{"compound": "CaRh2Al9", "space_group": "I41/amd, No. 141", "method": "r²SCAN", "perceptual lightness L*": 82, "CIE a*": 0.00, "CIELAB b*": 0.00, "C*": 0.00}
{"compound": "Sc2PdCuIn4", "space_group": "Amm2, No. 38", "method": "r²SCAN", "perceptual lightness L*": 77, "CIE a*": 1, "CIELAB b*": 3, "C*": 3}
{"compound": "ScPSe", "space_group": "P4/nmm, No. 129", "method": "r²SCAN", "perceptual lightness L*": 70, "CIE a*": 4, "CIELAB b*": -5, "C*": 6}
{"compound": "Mg2RhSi2", "space_group": "C2/m, No. 12", "method": "r²SCAN", "perceptual lightness L*": 74, "CIE a*": 4, "CIELAB b*": -1, "C*": 4}
{"compound": "V2IrPd", "space_group": "P4/mmm", "method": "r²SCAN", "perceptual lightness L*": 83, "CIE a*": 3, "CIELAB b*": 3, "C*": 4}
{"compound": "Y4Pd15Sb", "space_group": "P4/mmm", "method": "r²SCAN", "perceptual lightness L*": 75, "CIE a*": 1, "CIELAB b*": -7, "C*": 7}
{"compound": "Sn3Te2Se", "space_group": "Immm, No. 71", "method": "r2SCAN+rVV10", "perceptual lightness L*": 88, "CIE a*": 0.00, "CIELAB b*": 2, "C*": 2}
{"compound": "Ga3Al", "space_group": "Imm2, No. 44", "method": "r²SCAN", "perceptual lightness L*": 98, "CIE a*": 0.00, "CIELAB b*": 0.00, "C*": 0.00}
{"compound": "Fe2Co", "space_group": "Cmcm, No. 63", "method": "r²SCAN", "perceptual lightness L*": 77, "CIE a*": 0.00, "CIELAB b*": 2, "C*": 2}
{"compound": "Ba2MgAgAu", "space_group": "P4/nmm, No. 129", "method": "r²SCAN", "perceptual lightness L*": 91, "CIE a*": -4, "CIELAB b*": 7, "C*": 8}
{"compound": "MoCrNiRu", "space_group": "Pmmm", "method": "r²SCAN", "perceptual lightness L*": 85, "CIE a*": 1, "CIELAB b*": 0.00, "C*": 1}
{"compound": "Au2Al2Sn", "space_group": "P63/mmc, No. 194", "method": "r²SCAN", "perceptual lightness L*": 85, "CIE a*": 1, "CIELAB b*": -5, "C*": 5}
{"compound": "Y3Ru3Ga", "space_group": "Cmcm", "method": "r²SCAN", "perceptual lightness L*": 79, "CIE a*": 3, "CIELAB b*": 1, "C*": 3}
{"compound": "Ru4RhGa5", "space_group": "P4/mmm, No. 123", "method": "r²SCAN", "perceptual lightness L*": 67, "CIE a*": -2, "CIELAB b*": -8, "C*": 8}
{"compound": "Zr4AgN2", "space_group": "Cmcm, No. 63", "method": "r²SCAN", "perceptual lightness L*": 76, "CIE a*": -2, "CIELAB b*": 6, "C*": 6}
{"compound": "Sc3AlO", "space_group": "Cmcm, No. 63", "method": "r²SCAN", "perceptual lightness L*": 72, "CIE a*": 1, "CIELAB b*": 1, "C*": 1}
{"compound": "AcHg2Al2", "space_group": "P4/nmm, No. 129", "method": "r²SCAN", "perceptual lightness L*": 80, "CIE a*": 1, "CIELAB b*": 0.00, "C*": 1}
{"compound": "TaRuRhPd", "space_group": "Pmmm, No. 47", "method": "r²SCAN", "perceptual lightness L*": 84, "CIE a*": -1, "CIELAB b*": 1, "C*": 2}
{"compound": "RuPtAg", "space_group": "P4/nmm, No. 129", "method": "r²SCAN", "perceptual lightness L*": 90, "CIE a*": -3, "CIELAB b*": 6, "C*": 6}
{"compound": "Sc2NiPt", "space_group": "Fm-3m, No. 225", "method": "r²SCAN", "perceptual lightness L*": 67, "CIE a*": 6, "CIELAB b*": 12, "C*": 14}
{"compound": "Ba3AsBr2", "space_group": "Immm", "method": "r2SCAN+rVV10", "perceptual lightness L*": 47, "CIE a*": -6, "CIELAB b*": -5, "C*": 8}
{"compound": "Ca4Ag3Au", "space_group": "Pmm2, No. 25", "method": "r²SCAN", "perceptual lightness L*": 84, "CIE a*": 0.00, "CIELAB b*": 1, "C*": 1}
{"compound": "La2Zn3InAl4", "space_group": "P-4m2, No. 115", "method": "r²SCAN", "perceptual lightness L*": 81, "CIE a*": 1, "CIELAB b*": -1, "C*": 2}
{"compound": "CrFe3B2", "space_group": "Fmm2, No. 42", "method": "r²SCAN", "perceptual lightness L*": 81, "CIE a*": -1, "CIELAB b*": 1, "C*": 2}
{"compound": "ScTi2N2", "space_group": "Immm, No. 71", "method": "r²SCAN", "perceptual lightness L*": 72, "CIE a*": 1, "CIELAB b*": -3, "C*": 3}
{"compound": "Pt2BiTe", "space_group": "P-3m1, No. 164", "method": "r2SCAN+rVV10", "perceptual lightness L*": 84, "CIE a*": 1, "CIELAB b*": 7, "C*": 8}
{"compound": "Pd6AgZn", "space_group": "P4/mmm, No. 123", "method": "r²SCAN", "perceptual lightness L*": 83, "CIE a*": 2, "CIELAB b*": 1, "C*": 2}
{"compound": "Ca2Cu3ZnSn4", "space_group": "P-4m2, No. 115", "method": "r²SCAN", "perceptual lightness L*": 73, "CIE a*": 2, "CIELAB b*": -6, "C*": 6}
{"compound": "Ni5S4", "space_group": "I-42m, No. 121", "method": "r²SCAN", "perceptual lightness L*": 79, "CIE a*": 0.00, "CIELAB b*": 7, "C*": 7}
{"compound": "CaIr2Al5", "space_group": "Immm, No. 71", "method": "r²SCAN", "perceptual lightness L*": 77, "CIE a*": 4, "CIELAB b*": 3, "C*": 5}
{"compound": "MnNiPd2", "space_group": "P4/mmm, No. 123", "method": "r²SCAN", "perceptual lightness L*": 80, "CIE a*": -3, "CIELAB b*": -3, "C*": 4}
{"compound": "LaRhGe2", "space_group": "Immm, No. 71", "method": "r²SCAN", "perceptual lightness L*": 74, "CIE a*": -3, "CIELAB b*": 3, "C*": 4}